First-principles data

r²SCAN with spin–orbit coupling run on SeTe (space group P1), conduction electrons (remark: The undoped crystal's own electrons and holes change the coefficient by 10 μV/K or more up to 10¹⁸ per cm³ at 600 K and up to 10¹⁹ at 900 K, and the second set's often at heavier doping and lower temperature too. Those values hang on the gap, and on giving electrons and holes the same relaxation time. r2SCAN usually makes a gap too narrow. HSE06 gives these bands a gap of 0.86 eV) finished: Seebeck coefficient at 600 K (doping 1e+18 per cm³) = -439 μV/K, Seebeck coefficient at 600 K (doping 1e+19 per cm³) = -279 μV/K, Seebeck coefficient at 600 K (doping 1e+20 per cm³) = -151 μV/K, Seebeck coefficient at 600 K (doping 1e+21 per cm³) = -95 μV/K
HSE06 with spin–orbit coupling run on rubidium silver tantalum sulfide Rb₂AgTaS₄ (space group Fddd), holes finished: Seebeck coefficient at 600 K (doping 1e+18 per cm³) = 725 μV/K, Seebeck coefficient at 600 K (doping 1e+19 per cm³) = 526 μV/K, Seebeck coefficient at 600 K (doping 1e+20 per cm³) = 330 μV/K, Seebeck coefficient at 600 K (doping 1e+21 per cm³) = 150 μV/K
r²SCAN with spin–orbit coupling run on Zr₂FePdBi₂ intermetallic (space group I4̄2d), conduction electrons (remark: The undoped crystal's own electrons and holes change the coefficient by 10 μV/K or more up to 10¹⁸ per cm³ at 600 K and up to 10¹⁹ at 900 K, and the second set's often at heavier doping and lower temperature too. Those values hang on the gap, and on giving electrons and holes the same relaxation time. HSE06 gives these bands a gap of 1.00 eV) finished: Seebeck coefficient at 600 K (doping 1e+18 per cm³) = -605 μV/K, Seebeck coefficient at 600 K (doping 1e+19 per cm³) = -462 μV/K, Seebeck coefficient at 600 K (doping 1e+20 per cm³) = -272 μV/K, Seebeck coefficient at 600 K (doping 1e+21 per cm³) = -123 μV/K
r²SCAN with spin–orbit coupling run on D024 ZrPt3 (space group P63/mmc), electrons (remark: The undoped crystal's own electrons and holes change the coefficient by 10 μV/K or more up to 10²¹ per cm³ at 300 K, up to 10²¹ at 600 K and up to 10²¹ at 900 K, and the second set's often at heavier doping and lower temperature too. Those values, of which some even have their sign reversed, hang on the overlap, and on giving electrons and holes the same relaxation time. HSE06 gives these bands no gap) finished: Seebeck coefficient at 600 K (doping 1e+18 per cm³) = -6 μV/K, Seebeck coefficient at 600 K (doping 1e+19 per cm³) = -6 μV/K, Seebeck coefficient at 600 K (doping 1e+20 per cm³) = -6 μV/K, Seebeck coefficient at 600 K (doping 1e+21 per cm³) = -4 μV/K
hybrid DFT (HSE06) run on DyMgIn (space group P-62m), electrons finished: Seebeck coefficient at 600 K (doping 1e+18 per cm³) = -21 μV/K, Seebeck coefficient at 600 K (doping 1e+19 per cm³) = -21 μV/K, Seebeck coefficient at 600 K (doping 1e+20 per cm³) = -21 μV/K, Seebeck coefficient at 600 K (doping 1e+21 per cm³) = -23 μV/K
r²SCAN with spin–orbit coupling run on B₉MgN (space group R3̄m), conduction electrons finished: Seebeck coefficient at 600 K (doping 1e+18 per cm³) = -584 μV/K, Seebeck coefficient at 600 K (doping 1e+19 per cm³) = -387 μV/K, Seebeck coefficient at 600 K (doping 1e+20 per cm³) = -201 μV/K, Seebeck coefficient at 600 K (doping 1e+21 per cm³) = -78 μV/K
HSE06 with spin–orbit coupling run on Ca₄N₄Si (space group P2₁/c), holes finished: Seebeck coefficient at 600 K (doping 1e+18 per cm³) = 747 μV/K, Seebeck coefficient at 600 K (doping 1e+19 per cm³) = 549 μV/K, Seebeck coefficient at 600 K (doping 1e+20 per cm³) = 351 μV/K, Seebeck coefficient at 600 K (doping 1e+21 per cm³) = 156 μV/K
HSE06 with spin–orbit coupling run on silver mercury indium selenide AgHg₂InSe₄ (space group Cm), conduction electrons finished: Seebeck coefficient at 600 K (doping 1e+18 per cm³) = -172 μV/K, Seebeck coefficient at 600 K (doping 1e+19 per cm³) = -94 μV/K
r²SCAN with spin–orbit coupling run on ordered GaSb₀.₁₂₅As₀.₈₇₅ (space group F4̄3m), conduction electrons (remark: The undoped crystal's own electrons and holes change the coefficient by 10 μV/K or more up to 10¹⁸ per cm³ at 900 K, and the second set's often at heavier doping and lower temperature too. Those values hang on the gap, and on giving electrons and holes the same relaxation time. r2SCAN usually makes a gap too narrow. HSE06 gives these bands a gap of 0.83 eV) finished: Seebeck coefficient at 600 K (doping 1e+18 per cm³) = -208 μV/K, Seebeck coefficient at 600 K (doping 1e+19 per cm³) = -86 μV/K
HSE06 with spin–orbit coupling run on Ag2ZnAlF7 (space group Imma), holes (remark: The holes are so heavy that they may hop rather than move in bands, which the calculation assumes) finished: Seebeck coefficient at 600 K (doping 1e+18 per cm³) = 838 μV/K, Seebeck coefficient at 600 K (doping 1e+19 per cm³) = 639 μV/K, Seebeck coefficient at 600 K (doping 1e+20 per cm³) = 441 μV/K, Seebeck coefficient at 600 K (doping 1e+21 per cm³) = 240 μV/K
HSE06 with spin–orbit coupling run on P₁₀Si₇Sr (space group P1), holes finished: Seebeck coefficient at 600 K (doping 1e+18 per cm³) = 663 μV/K, Seebeck coefficient at 600 K (doping 1e+19 per cm³) = 465 μV/K, Seebeck coefficient at 600 K (doping 1e+20 per cm³) = 268 μV/K, Seebeck coefficient at 600 K (doping 1e+21 per cm³) = 82 μV/K
HSE06 with spin–orbit coupling run on ordered Sb₂Se₁.₅S₁.₅ (space group Pmc2₁), holes finished: Seebeck coefficient at 600 K (doping 1e+18 per cm³) = 681 μV/K, Seebeck coefficient at 600 K (doping 1e+19 per cm³) = 483 μV/K, Seebeck coefficient at 600 K (doping 1e+20 per cm³) = 286 μV/K, Seebeck coefficient at 600 K (doping 1e+21 per cm³) = 101 μV/K
HSE06 with spin–orbit coupling run on BaO₆Se₂Sr (space group R3̄), conduction electrons finished: Seebeck coefficient at 600 K (doping 1e+18 per cm³) = -777 μV/K, Seebeck coefficient at 600 K (doping 1e+19 per cm³) = -579 μV/K, Seebeck coefficient at 600 K (doping 1e+20 per cm³) = -380 μV/K, Seebeck coefficient at 600 K (doping 1e+21 per cm³) = -181 μV/K
r²SCAN with spin–orbit coupling run on PbZrO4 (space group I41/a), holes finished: Seebeck coefficient at 600 K (doping 1e+18 per cm³) = 812 μV/K, Seebeck coefficient at 600 K (doping 1e+19 per cm³) = 614 μV/K, Seebeck coefficient at 600 K (doping 1e+20 per cm³) = 418 μV/K, Seebeck coefficient at 600 K (doping 1e+21 per cm³) = 239 μV/K
r²SCAN with spin–orbit coupling run on HfTiO4 (space group I41md), holes finished: Seebeck coefficient at 600 K (doping 1e+18 per cm³) = 676 μV/K, Seebeck coefficient at 600 K (doping 1e+19 per cm³) = 477 μV/K, Seebeck coefficient at 600 K (doping 1e+20 per cm³) = 282 μV/K, Seebeck coefficient at 600 K (doping 1e+21 per cm³) = 112 μV/K
r²SCAN with spin–orbit coupling run on GeInO₆Ta (space group P3̄1c), conduction electrons finished: Seebeck coefficient at 600 K (doping 1e+18 per cm³) = -493 μV/K, Seebeck coefficient at 600 K (doping 1e+19 per cm³) = -301 μV/K, Seebeck coefficient at 600 K (doping 1e+20 per cm³) = -152 μV/K, Seebeck coefficient at 600 K (doping 1e+21 per cm³) = -93 μV/K